DFT results

[r²SCAN+rVV10] C12H2AgBr2N4 in P-1: K/G = 2.00, longitudinal wave velocity = 3.41 km s⁻¹, transverse speed of sound = 1.87 km s⁻¹, Debye velocity = 2.08 km s⁻¹, T_Debye = 262 K, minimal lattice thermal conductivity (k_min) = 0.71 W/(m K)
[DFT-r2SCAN] YSiF7 in P21/c: K/G = 1.54, longitudinal wave velocity = 5.93 km s⁻¹, transverse speed of sound = 3.50 km s⁻¹, Debye velocity = 3.87 km s⁻¹, T_Debye = 502 K, minimal lattice thermal conductivity (k_min) = 1.4 W/(m K)